Calculated properties

At the r²SCAN level, tetragonal La₂Rh₄As₃P (P4̄m2, #115) shows a C11 of 209 GPa, a C12 of 72.4 GPa, a C13 of 113 GPa, a C33 of 234 GPa, a C44 of 71.2 GPa and a C66 of 32.3 GPa.
According to r2SCAN+rVV10, monoclinic C₆H₈CdN₁₀S₂ (P2₁/c, #14) has a C44 of 8.7 GPa, a C55 of 6.1 GPa, a C66 of 12.8 GPa, a C15 of 4.3 GPa, a C25 of -1.3 GPa and a C35 of 1.4 GPa.
According to r²SCAN, Ta5WMn4 (P4/mmm) has a C11 of 433 GPa, a C12 of 173 GPa, a C13 of 151 GPa, a C33 of 459 GPa, a C44 of 91.8 GPa and a C66 of 88.4 GPa.
According to r²SCAN, triclinic Ba₂VO₂F₅ (P1̄, #2) has a C44 of 18.3 GPa, a C55 of 32.1 GPa, a C66 of 20.0 GPa, a C14 of -4.1 GPa, a C15 of -9.5 GPa and a C16 of -8.4 GPa.
According to r²SCAN, MgAl2TeS6 (C2/c) has a C11 of 99.4 GPa, a C12 of 33.7 GPa, a C13 of 33.0 GPa, a C22 of 78.4 GPa, a C23 of 35.6 GPa and a C33 of 109 GPa.
According to r²SCAN, monoclinic Ta₃S₄ (C2/m, #12) has a C11 of 200 GPa, a C12 of 73.3 GPa, a C13 of 87.3 GPa, a C22 of 194 GPa, a C23 of 85.6 GPa and a C33 of 241 GPa.
According to r2SCAN+rVV10, Ag4Hg3Sn2Se9 (P1) has a C24 of -1.8 GPa, a C25 of 4.6 GPa, a C26 of 2.3 GPa, a C34 of 3.4 GPa, a C35 of 2.2 GPa and a C36 of 4.3 GPa.
According to r²SCAN, monoclinic Ba(SCN)₂ (C2/c, #15) has a C46 of 1.6 GPa.